At the DD-r2SCANH with spin-orbit coupling level, W<sub>2</sub>Se<sub>7</sub> [P3] shows a theoretical band gap E<sub>g</sub> of 1.64 eV.
At the r²SCAN level, SnPtPdSc [F-43m] shows a density of electronic states at ε<sub>F</sub> of 0.41 per eV per atom.
According to PET-OMat-S (machine-learned potential), MnCd<sub>2</sub>S<sub>3</sub> [P6<sub>3</sub>mc] (remark: not the ground state) has a frequency of the lowest Γ-point optical mode (negative values denote imaginary frequencies) of 24.81 cm⁻¹.
According to r²SCAN, AlNa<sub>4</sub>Si<sub>7</sub>ON<sub>11</sub> [P1] has a net magnetization of 0.00 Bohr magnetons per atom.
According to r2SCAN with spin–orbit coupling, Ir<sub>2</sub>Sr<sub>3</sub>H<sub>12</sub> [P-3m1] has a hole-band spin splitting of 0.00 meV, a valence-band spin-splitting coefficient α of 0.00 eV Å, a CB spin splitting of 0.00 meV and a conduction-band spin-splitting coefficient α of 0.00 eV Å.
At the r²SCAN level, NaDyF4 [P3] (temperature: 300) shows a LTC in the direction of easiest heat flow at 300 K from the phonon Boltzmann equation at the r2SCAN level of 2.46 W m-1 K-1, a lattice contribution to the thermal conductivity at 300 K (directional average, single isotope per element, r2SCAN + BTE) of 2.14 W m-1 K-1, a Γ<sub>4ph</sub>/Γ<sub>total</sub> of heat-carrying phonons at 300 K (r2SCAN, BTE) of 7.0 %, a phonon MFP at 50% of cumulative κ<sub>L</sub> at 300 K from the Boltzmann transport equation with r2SCAN of 24.8 nm, a r2SCAN phonon thermal conductivity in the a direction at 300 K from Boltzmann transport theory of 1.97 W m-1 K-1 and a r2SCAN lattice thermal conductivity κ<sub>L</sub> in the b direction at 300 K from the phonon Boltzmann equation of 1.97 W m-1 K-1.
According to vdW-DF2, ZnCdMnO<sub>3</sub> [P-3m1] (remark: not the ground state) has a net magnetization of 0.82 Bohr magnetons per atom.
According to r²SCAN, ReB<sub>2</sub> in contact with GaN(000-1) has an areal energy density of the interface of 2.96 J/m2.